Simulation summary

Compound & Symmetry & System & Theory & Result & experiment \\
\hline
PdPtGe2 & P21/m & - & r2SCAN meta-GGA & elastic constant (C11) 215 GPa; elastic constant (C12) 122 GPa; elastic constant (C13) 107 GPa; elastic constant (C22) 194 GPa; elastic constant (C23) 117 GPa; elastic constant (C33) 208 GPa & - \\
I$_2$S$_2$V & P$\bar{1}$, No. 2 & - & r2SCAN+rVV10 & hole density of states mass 6.3 m_e; effective density of valence states at 300 K 4e+20 per cm³; distance to the next valence band of its spin 0.05 eV & - \\
AuSn/diamond(111) metal-semiconductor junction & - & - & r2SCAN meta-GGA & interface energy 3.85 J/m² & - \\
CuMgN & P6$_3$/mmc, No. 194 & - & HSE06 hybrid DFT & theoretical least direct gap 1.22 eV; density 4.04 g/cm³ & - \\
Pd$_9$ScY$_2$ & P4/mmm, No. 123 & - & r2SCAN meta-GGA & volume 16.7 Å³/atom & - \\
AgF$_6$InLi$_2$ & R3, No. 146 & - & GGA-PBEsol & theoretical band gap 1.75 eV & - \\
MgInAlO4 & R3m & - & TASK & theoretical smallest direct gap 4.621 eV & - \\
LiNO3 & R-3c & - & GGA-PBEsol & formation energy -1.08 eV/atom & formation enthalpy -483.1 kJ/mol (298 K) \\
BiCoSe & P213 & F on Se's site, in the growth that favours it most & r2SCAN with HSE06 band edges & formation energy with Fermi level in mid gap 1.81 eV & - \\
La$_2$MnNZn & P4/mmm, No. 123 & - & r2SCAN meta-GGA & resistivity times mean free path along worst axis 43.1 ×10⁻¹⁶ Ω m² & - \\
TaCrC & P3m1 & +1.5% biaxial strain in the (11-20) plane, other dimensions held & r2SCAN+SOC & density of states within about 0.2 eV of the Fermi level 0.447 states/eV per atom; mean Fermi velocity 3.876 10⁵ m/s & - \\
AuCaZn$_2$ & Cmcm, No. 63 & - & r2SCAN meta-GGA & width of hyperbolic range 0.00 eV; mean interband ε2 from 800 to 2500 nm 55 & - \\